Computed values

At the r2SCAN with HSE06 band edges level, a nitrogen-site vacancy in orthorhombic BaSi6ON8 [#44] (site 4c at 0.23 0 0.44, in the growth that favours it most) (remark: further charges may be stable) shows a formation energy with Fermi level in mid gap of 1.92 eV.
According to r2SCAN with HSE06 band edges, a magnesium-site vacancy in chalcopyrite MgSnP2 (in the growth that favours it most) (remark: further charges may be stable) has a formation energy with Fermi level in mid gap of 2.68 eV.
At the r2SCAN with HSE06 band edges level, substitutional silicon on the antimony site in tetragonal zinc antimonate (ZnSb2O6) [#136] (in the growth that favours it most) shows a formation energy with Fermi level in mid gap of 3.09 eV.
According to r2SCAN with HSE06 band edges, substitutional nitrogen on the oxygen site in triclinic SrZr(PO4)2 [#2] (site 2i at 0.19 0.42 0.97, in the growth that favours it most) has a formation energy with Fermi level in mid gap of 1.54 eV.
At the r2SCAN+rVV10 with HSE06 band edges level, a hydrogen-site vacancy in triclinic C19H13BrO3S [#2] (site 2i at 0.44 0.95 0.29, in equilibrium with the phases into which the crystal would decompose) (remark: further charges may be stable) shows a formation energy with Fermi level in mid gap of 1.14 eV.
At the r2SCAN with HSE06 band edges level, interstitial Zr in Sr2Zr7O16 [R-3] (in the growth that favours it most) (remark: further charges may be stable) shows a formation energy with Fermi level in mid gap of 0.08 eV.
At the r2SCAN+rVV10 with HSE06 band edges level, a selenium-site vacancy in monoclinic InSbSe [#8] (site 2a at 0.89 0 0.22, in the growth that favours it most) (remark: further charges may be stable) shows a formation energy with Fermi level in mid gap of 1.36 eV.
According to r2SCAN with HSE06 band edges, a chromium interstitial defect in cubic carbon (C) [#227] (in the growth that favours it most) has a formation energy with Fermi level in mid gap of 15.42 eV.
According to r2SCAN with HSE06 band edges, a tin-site vacancy in monoclinic RhSnS [#14] (in the growth that favours it most) has a formation energy with Fermi level in mid gap of 2.52 eV.
At the r2SCAN with HSE06 band edges level, Dy on K's site in K2ZrGe2O7 [C2/c] (in the growth that favours it most) (remark: further charges may be stable) shows a formation energy with Fermi level in mid gap of 1.14 eV.
According to r2SCAN+rVV10 with HSE06 band edges, substitutional germanium on the phosphorus site in cubic ordered InAs0.25P0.75 [#215] (in the growth that favours it most) has a formation energy with Fermi level in mid gap of 0.73 eV.
According to r2SCAN with HSE06 band edges, an indium-site vacancy in triclinic In2O(PO4) [#2] (site 2i at 0.07 0.29 0.01, in the growth that favours it most) (remark: further charges may be stable) has a formation energy with Fermi level in mid gap of 3.15 eV.
According to r2SCAN+rVV10 with HSE06 band edges, substitutional bromine on the selenium site in orthorhombic Sc2TeSe2 [#71] (in the growth that favours it most) has a formation energy with Fermi level in mid gap of 0.03 eV.
According to r2SCAN with HSE06 band edges, substitutional selenium on the arsenic site in boron subarsenide (B6As) (in the growth that favours it most) (remark: further charges may be stable) has a formation energy with Fermi level in mid gap of 0.23 eV.
According to r2SCAN+rVV10 with HSE06 band edges, zirconium on the barium site in perovskite barium zirconium sulfide [#62] (in the growth that favours it most) (remark: further charges may be stable) has a formation energy with Fermi level in mid gap of -0.49 eV.
According to r2SCAN with HSE06 band edges, C on O's site in orthorhombic Ba2SiO4 [Pnma] (site 4c at 0.49 0.25 0.58, in the growth that favours it most) has a formation energy with Fermi level in mid gap of 3.29 eV.